{"formula": "Pb3MgSnS5", "sg": "No. 107", "xc": "PBEsol", "conventional cell volume (Z = 2) [Å³]": 481.4, "volume per atom [Å³]": 24.07}
{"formula": "Ni3Ga", "sg": "No. 225", "xc": "LAK", "cell volume V [Å³]": 186.4, "number of atoms in the cell": 16}
{"formula": "CmAuAl4Ge2", "sg": "No. 166", "xc": "r2SCAN", "conventional cell volume (hexagonal axes, 24 atoms) [Å³]": 481.7}
{"formula": "Li6NiZn2Si3", "sg": "No. 119", "xc": "r2SCAN", "unit cell volume [Å³]": 304.8, "number of formula units Z": 2, "volume per atom [Å³]": 12.70}
{"formula": "GaAlO3", "sg": "No. 221", "xc": "LAK", "unit cell volume (Z = 1) [Å³]": 48.60}
{"formula": "LuTlTe2", "sg": "No. 166", "xc": "optB88-vdW", "cell volume (hexagonal axes) [Å³]": 411.6, "number of atoms in the cell": 12}
{"formula": "HfTiW4", "sg": "F-43m", "xc": "r2SCAN", "unit cell volume (24 atoms) [Å³]": 420.0}
{"formula": "zinc-blende iron mononitride", "xc": "LDA", "unit cell volume [Å³]": 71.86, "number of atoms in the cell": 8, "volume per atom [Å³]": 8.983}
{"formula": "LiMg2AlS4", "sg": "No. 121", "xc": "r2SCAN", "unit cell volume (16 atoms) [Å³]": 341.1}
{"formula": "ordered Cd0.5Hg0.5S", "sg": "No. 31", "xc": "r2SCAN", "unit cell volume (8 atoms) [Å³]": 206.6, "volume per atom [Å³]": 25.82}
{"formula": "Ga2ScN3", "sg": "No. 186", "xc": "PET-OMat-S (machine-learned potential)", "cell volume V [Å³]": 152.9, "number of atoms in the cell": 12}
{"formula": "luberoite (Pt5Se4)", "xc": "rev-vdW-DF2", "cell volume V [Å³]": 340.6, "number of atoms in the cell": 18}
{"formula": "Ca3C3S", "sg": "No. 1", "xc": "r2SCAN", "cell volume (Z = 1) [Å³]": 122.7, "volume per atom [Å³]": 17.53}
{"formula": "Sc5Ru4Pt", "sg": "No. 123", "xc": "PET-OMat-S (machine-learned potential)", "unit-cell volume (10 atoms) [Å³]": 167.9}
{"formula": "pyrite-type copper ditelluride", "xc": "r²SCAN+D4", "volume of the conventional unit cell [Å³]": 287.2, "number of formula units Z": 4}
{"formula": "HT-lithium cobalt oxide", "xc": "PBEsol", "cell volume V (hexagonal axes) [Å³]": 94.70, "number of atoms in the cell": 12}